- Y3MoO6 (yttrium molybdenum oxide) in R-3: r2SCAN+U phonon entropy at 50 K 9 J/(mol K), phonon entropy at 100 K 41 J/(mol K), phonon entropy at 200 K 123 J/(mol K), phonon entropy at 298 K 195 J/(mol K), phonon entropy at 600 K 348 J/(mol K), phonon entropy at 1000 K 471 J/(mol K)
- V4MnAl intermetallic in P4/mmm, (110) slab, 4.2 Å film: PBEsol+DMFT Sommerfeld constant 37.938 mJ/(mol K²)
- hexagonal Ce2O3: r2SCAN+U CV at 50 K 24.5 J/(mol K), CV at 100 K 56.5 J/(mol K), CV at 200 K 93.0 J/(mol K), CV at 298 K 107.5 J/(mol K), CV at 600 K 120.0 J/(mol K), CV at 1000 K 123.0 J/(mol K) [observed: heat capacity 114.6 J/(mol K) (298 K)]
- Ni5GaAl2 intermetallic in I4/mmm: r2SCAN meta-GGA distance to the convex hull 53 meV per atom, cohesive energy of the solid 4.61 eV atom⁻¹, total DOS at the Fermi energy 0.60 per eV per atom, unenhanced Sommerfeld coefficient γ 11.36 mJ/(mol K²), density 7.60 g/cm3
- Pb2IrRhN2 in Pmmm: PBEsol+DMFT Sommerfeld constant 5.610 mJ/(mol K²)
- Y3InTe (yttrium indium telluride) in P2_1/m: r2SCAN+rVV10 distance to the convex hull 93 meV per atom, cohesive energy of the solid 4.49 eV atom⁻¹, total DOS at the Fermi energy 0.55 per eV per atom, unenhanced Sommerfeld coefficient γ 6.45 mJ/(mol K²), density 5.75 g/cm3, formation energy with SOC -0.854 eV atom⁻¹
- AlTa3N6 in C2/m: a learned potential, harmonic, at constant volume, on a structure that the potential relaxed and DFT didn't constant-volume heat capacity CV at 298 K (MLIP, harmonic approximation) 175 J/(mol K)
- Sr2IrSi2 (strontium iridium silicide) in C2/m: r2SCAN meta-GGA distance to the convex hull 91 meV per atom, cohesive energy of the solid 4.65 eV atom⁻¹, total DOS at the Fermi energy 0.34 per eV per atom, unenhanced Sommerfeld coefficient γ 4.00 mJ/(mol K²), density 5.89 g/cm3, formation energy with SOC -0.630 eV atom⁻¹
- Pb2WTiO6 (lead tungsten titanium oxide) in C2/m: PBEsol+DMFT Sommerfeld constant 10.68 mJ/(mol K²)
- FeB in P-6m2, +0.75% uniaxial strain along [1-100]: PBEsol+DMFT Sommerfeld constant 2.698 mJ/(mol K²) [observed: unstrained FeB (Pnma): Sommerfeld coefficient 10.33 mJ/(mol K²)]
- La2PdSi in P21/m: r2SCAN meta-GGA distance to the convex hull 44 meV per atom, cohesive energy of the solid 4.95 eV atom⁻¹, total DOS at the Fermi energy 0.58 per eV per atom, unenhanced Sommerfeld coefficient γ 5.48 mJ/(mol K²), density 6.47 g/cm3
- Sc3Hf2TaCo6 in Cmmm, on the lattice of Sc3Hf2TaIr6: PBEsol+DMFT Sommerfeld constant 48.43 mJ/(mol K²)